First-principles data

We ran r2SCAN meta-GGA on ramsdellite TiO2 in Pnma and found that its Ti 3d orbital occupancy per atom is 1.9, its DOS-weighted average of E − E_VBM over occupied Ti 3d states is -3.22 eV, its O 2p orbital occupancy per atom is 4.9 and its DOS-weighted average of E − E_VBM over occupied O 2p states is -2.39 eV.

When CaSO3 in P21/c is calculated with r2SCAN meta-GGA, the S 3p orbital occupancy per atom is 2.1, the DOS-weighted average of E − E_VBM over occupied S 3p states is -5.45 eV, the O 2p orbital occupancy per atom is 5.0 and the DOS-weighted average of E − E_VBM over occupied O 2p states is -3.60 eV.

We ran r2SCAN meta-GGA on Ca6Cu3Ge5 in Cm and found that its Cu 3d orbital occupancy per atom is 9.8, its centroid of the occupied Cu 3d PDOS (EF = 0) is -2.87 eV, its Ge 4s orbital occupancy per atom is 1.6, its centroid of the occupied Ge 4s PDOS (EF = 0) is -8.33 eV, its Ge 4p orbital occupancy per atom is 3.7 and its centroid of the occupied Ge 4p PDOS (EF = 0) is -2.21 eV.

We ran r2SCAN meta-GGA on Sc6IrAs2 in P-62m and found that its Sc 3d orbital occupancy per atom is 1.9, its centroid of the occupied Sc 3d PDOS (EF = 0) is -1.99 eV, its Ir 5d orbital occupancy per atom is 8.0, its centroid of the occupied Ir 5d PDOS (EF = 0) is -3.18 eV, its As 4s orbital occupancy per atom is 1.6 and its centroid of the occupied As 4s PDOS (EF = 0) is -11.61 eV.

We ran r²SCAN+rVV10 on Ba3LaY2Te6 in C2/m and found that its Ba 5p orbital occupancy per atom is 6.0, its centroid of the occupied Ba 5p PDOS (EF = 0) is -14.73 eV, its La 5d orbital occupancy per atom is 2.2, its La 4f orbital occupancy per atom is 0.2, its centroid of the occupied La 4f PDOS (EF = 0) is -2.54 eV and its Y 4d orbital occupancy per atom is 2.1.

We ran r2SCAN meta-GGA on Sr2Au4InSi3 in P-4m2 and found that its Si 3p orbital occupancy per atom is 3.3 and its centroid of the occupied Si 3p PDOS (EF = 0) is -3.30 eV.

We ran r2SCAN meta-GGA on Ce3Pr2NdN6 in C2/m and found that its Ce 5d orbital occupancy per atom is 1.6, its centroid of the occupied Ce 5d PDOS (EF = 0) is -2.87 eV, its Ce 4f orbital occupancy per atom is 1.0, its centroid of the occupied Ce 4f PDOS (EF = 0) is -1.13 eV, its Pr 5d orbital occupancy per atom is 1.6 and its centroid of the occupied Pr 5d PDOS (EF = 0) is -2.57 eV.

We ran r2SCAN meta-GGA on CsGd(SeO4)2 in P-3 and found that its Se 4p orbital occupancy per atom is 1.4, its DOS-weighted average of E − E_VBM over occupied Se 4p states is -5.00 eV, its O 2p orbital occupancy per atom is 4.9 and its DOS-weighted average of E − E_VBM over occupied O 2p states is -1.81 eV.